At the DFT (r2SCAN) level, Mg4Zn3Ga4 [P2/m] shows an elastic constant (C46) of -0.2 GPa.
According to DFT (r2SCAN), MnPd4Au7 [P-1] has an elastic constant (C45) of -0.1 GPa, an elastic constant (C46) of -15.1 GPa and an elastic constant (C56) of -0.1 GPa.